DFT results

1. Mg4TiN4 (P-1), (10-1) surface, ending in Mg over N, Mg, N, Mg and MgN: DFT (r2SCAN) E_SS − E_V (filled surface states) 0.12 eV, energy separation of unfilled surface states below the conduction-band bottom 0.22 eV, isotropic surface stress f (tensile positive) 0.3 N/m
2. LiNO3·3H2O(001) surface (Cmcm), outermost layer a half layer of Li, subsurface O: r²SCAN+rVV10 E_SS − E_V (filled surface states) 0.27 eV, isotropic surface stress f (tensile positive) 0.0 N/m